Calculated properties

Calculations on CB electrons in Cl2 Tl1 (space group I41/a, no. 88) with r²SCAN with spin–orbit coupling yield a S (300 K, doping 1e+18 cm⁻³) of -643 μV/K, a S (300 K, doping 1e+19 cm⁻³) of -445 μV/K, a S (300 K, doping 1e+20 cm⁻³) of -252 μV/K and a S (300 K, doping 1e+21 cm⁻³) of -86 μV/K.
Calculations on Fe3 Ta2 Ti1 (space group P4/mmm, no. 123) with PBEsol+SOC yield a N(E) within ~0.2 eV of EF of 0.789 states/eV per atom, a largest local magnetic moment (spin contribution) of 1.020 Bohr magnetons and a maximum magnitude of the site-projected orbital moment of 0.040 Bohr magnetons.
With r²SCAN+rVV10, we obtain for Ag1 Cs1 Te3 U1 (space group Cmcm, no. 63) a closest Ag–Te contact distance of 2.77 angstrom, a closest U–Te contact distance of 3.07 angstrom and a closest Cs–Te contact distance of 3.80 angstrom.
With r²SCAN+rVV10 with HSE06 band edges, we obtain for the Se vacancy in skippenite (Bi2TeSe2) (space group R-3m, no. 166) a free-to-bound emission linewidth at 300 K (hole capture in charge state 0) of 0.30 eV.
Calculations on Cu1 F5 Sb1 (space group C2/c, no. 15) with r²SCAN+rVV10 yield a convex hull distance ΔE_hull of 44 meV/atom, an atomization energy per atom of 3.81 eV per atom, a D_calc of 4.72 g/cm3 and a ΔEf with SOC of -2.179 eV per atom.
Calculations on As1 B1 O3 (space group P21/c, no. 14) with r²SCAN+rVV10 yield an interlayer distance in the bulk crystal of 6.19 angstrom and a shortest interatomic distance between layers of 2.82 angstrom.
Calculations on Ag3 Mg2 Sr1 (space group P6/mmm, no. 191) with r²SCAN yield a single-crystal elastic constant C11 of 81.0 GPa, a single-crystal elastic constant C12 of 33.7 GPa, a single-crystal elastic constant C13 of 35.7 GPa, a single-crystal elastic constant C33 of 92.6 GPa and a single-crystal elastic constant C44 of 24.6 GPa.
With r²SCAN shifted to the HSE06 gap, we obtain for Ca2 Ir1 O5 Sr1 (space group Immm, no. 71) an electronic contribution to the dielectric constant of 15.1, a zero-frequency electronic birefringence Δn(0) of 3.911, a refractive-index anisotropy at 589 nm of 2.093, a threshold energy for direct absorption of 1 per micrometer of 1.05 eV and a calculated absorption edge offset above Eg of 0.10 eV.
Calculations on Sr14Sn3As12 (space group R3) with r²SCAN+rVV10 yield a r2SCAN phonon thermal conductivity in the a direction at 300 K from Boltzmann transport theory of 1.02 W/m·K, a κph(300 K) parallel to b from the Peierls–Boltzmann equation at the r²SCAN level of 1.02 W/m·K, a c-axis κ_lat at 300 K from first-principles Boltzmann transport (r²SCAN) of 0.96 W/m·K, a κ-weighted median phonon MFP (r2SCAN, BTE, 300 K) of 26.4 nm, an isotope-pure κph at T = 300 K, averaged over directions (BTE, r2SCAN) of 1.00 W/m·K and a relative weight of four-phonon processes in the scattering of heat-conducting phonons at 300 K (r2SCAN Boltzmann transport) of 5.6 %.
With Boltzmann equation in PET-MAD, on a structure that the potential relaxed and DFT didn't, we obtain for Co1 Li1 Ni3 O8 (space group R-3m, no. 166) (temperature: 300) a relative coherence contribution to the lattice thermal conductivity at 300 K (BTE, machine-learned potential) of 5.27 %, a relative contribution of four-phonon processes to the scattering of heat-carrying modes at 300 K, from the Boltzmann transport equation with a machine-learned potential of 10.9 %, a phonon mean free path at 50% cumulative lattice thermal conductivity at 300 K (BTE, machine-learning potential) of 47.8 nm, a lattice thermal conductivity κa at 300 K (Boltzmann transport, ML potential) of 36.26 W/m·K, a κL along b at 300 K (BTE, MLIP) of 36.26 W/m·K and a lattice thermal conductivity along the c axis at 300 K (BTE, MLIP) of 0.60 W/m·K.
Calculations on Al1 Nb6 Sn1 (space group Pm-3, no. 200) with r²SCAN yield an average Nb Bader charge of 0.18 e, an average Al Bader charge of -0.01 e and an average Sn Bader charge of -1.07 e.
Calculations on Cu1 Fe1 Pt1 (space group Imm2, no. 44) with r²SCAN yield a saturation magnetisation μ_0M_s of 1.04 T and a spin polarization at EF of -44 %.
With r²SCAN, we obtain for a Co2 Fe1(101) slab (space group I4/mmm, no. 139) a surface energy σ of 2.91 J/m^2.
With the RPA on formation and cohesion (on r²SCAN's orbitals), we obtain for Mg3 N1 P1 (space group Pm-3m, no. 221) a compound formation energy from RPA total energies of -0.90 eV per atom and a RPA cohesive energy of 3.34 eV per atom.
Calculations on ordered Ta0.5Nb0.5C (space group P-6m2, no. 187) (5 GPa) with PBEsol+DMFT yield a maximum dynamically screened moment of a d shell in the paramagnetic state of 0.086 Bohr magnetons, a largest unscreened (instantaneous) d-shell local moment of 1.654 Bohr magnetons and a quasiparticle mass enhancement of 1.028.
Calculations on Gd2OS2 (space group P21/c) with r²SCAN yield a hole effective mass at 10 degrees from the crystallographic c direction of 0.50 m0, a hole effective mass along [010] of 3.2 m0 and an effective mass of holes at 10° to the bc-plane normal of 3.5 m0.
With r²SCAN, we obtain for Ca2AsH (space group P4/nmm) a second-order elastic constant C13 of 17.90 GPa, a second-order elastic constant C33 of 145.0 GPa, a second-order elastic constant C44 of 31.43 GPa, a νH of 0.204, a polycrystalline longitudinal sound velocity of 5.622 km s⁻¹ and a speed of sound (shear waves, polycrystal) of 3.426 km s⁻¹.
With r²SCAN+U, we obtain for the (11-1) surface of ZnGa2VO6 (space group C2/c) (ending in ZnO over Ga) a direction-averaged surface stress (tensile positive) of -0.1 N/m.
Calculations on a Te-on-Li antisite in Li1 O5 Te1 V1 (space group P212121, no. 19) (in the growth environment that most promotes this defect) with r²SCAN with HSE06 band edges yield a formation energy at the VBM for charge state +5 of -7.79 eV, a formation energy at the VBM for charge state +4 of -6.27 eV, a formation energy at the VBM for charge state +3 of -5.65 eV, a formation energy at the VBM for charge state +2 of -3.50 eV, a formation energy at the VBM for charge state 0 of 1.99 eV and a formation energy at the VBM for charge state -1 of 6.00 eV.
With r²SCAN, we obtain for As1 Ni1 Sc2 (space group Amm2, no. 38) ((001) biaxial strain, ε = -3%) (remark: without LO-TO splitting) a highest optical phonon frequency at Γ of 288 cm⁻¹.
Calculations on interstitial Cl (Cl_i) diffusion in Te1 Zn1 (charge state -1) with CCSD(T) embedded in RPA+ (remark: this method missed its lab check) yield a migration energy for three-dimensional diffusion of 1.04 eV.
With r²SCAN+rVV10, we obtain for As1 La6 Sb5 (space group C2/m, no. 12) a G of 34.8 GPa, a Young's modulus (Y) of 87.2 GPa, a ν of 0.25, a D_calc of 6.19 g/cm3, an incompressibility K of 59.0 GPa and a Ranganathan–Ostoja-Starzewski anisotropy index of 1.3.
With r²SCAN, we obtain for Cu2ZrTe2Se (space group C2/m) a N_3d(EF) of Cu in states/(eV·Cu atom) of 0.007, a N_4d(EF) of Zr in states/(eV·Zr atom) of 0.075, a N_5s(EF) of Te in states/(eV·Te atom) of 0.00, a N_5p(EF) of Te in states/(eV·Te atom) of 0.023 and a N_4p(EF) of Se in states/(eV·Se atom) of 0.003.
With GGA-PBEsol, we obtain for Li1 S1 Se1 Y1 (space group R3m, no. 160) an atomic volume of 20.9 Å³/atom.
Calculations on K2 La1 N1 O11 Th5 (space group P21/m, no. 11) with HSE yield a calculated fundamental gap including spin–orbit effects of 3.82 eV and a signed distance to the hull of all other phases (positive above) of 44 meV/atom.
With r²SCAN, we obtain for CsTeF5 (space group Pnma) a 2p orbital population per F atom (occupied states) of 5.6 and an occupied F 2p band centre relative to the VBM of -2.93 eV.
Calculations on H3 O8 V1 Y3 (space group P21/m, no. 11) with r²SCAN+U yield a K0 of 124 GPa.
Calculations on Cu2 Sn2 Y1 (space group P4/nmm, no. 129) with r²SCAN yield an imaginary dielectric function ε2 (interband only) at 0.5 eV of 49, an imaginary dielectric function ε2 (interband only) at 0.75 eV of 25, an imaginary dielectric function ε2 (interband only) at 1 eV of 17, an imaginary dielectric function ε2 (interband only) at 1.25 eV of 20, an imaginary dielectric function ε2 (interband only) at 1.5 eV of 20 and an imaginary dielectric function ε2 (interband only) at 2 eV of 23.
Calculations on a neutral Pd-on-Se antisite (3-fold site) in a sheet of Pd2 Se3 (calculated in a cell of 20 atoms) with HISS yield an E_vac − E_VBM of 5.90 eV.
With r²SCAN, we obtain for As1 Ba2 La1 O6 (space group Fm-3m, no. 225) (at T = 300 K) a lattice thermal conductivity of 4.3 W/m·K, an isotope-pure lattice thermal conductivity (LTC) of 4.3 W/m·K, a lattice thermal conductivity at a grain size of 100 nm of 3.5 W/m·K, a phonon thermal diffusivity Dph of 1.9 mm²/s, an isochoric heat capacity per unit volume of 2.28 MJ/(m³ K) and a Cv-weighted anharmonic phonon linewidth as % of frequency of 1.9.
With r²SCAN, we obtain for Ca2MnN3 (space group P-1) (at 600 K) a lattice thermal conductivity along the a axis of 1.6 W/m·K, a κL,b of 2.5 W/m·K and a c-axis lattice thermal conductivity of 2.6 W/m·K.
With r²SCAN, we obtain for Sc3CoSn2 (space group Pnma) an absolute value of the spin moment μS at the Co site (SOC included) of 1.21 Bohr magnetons.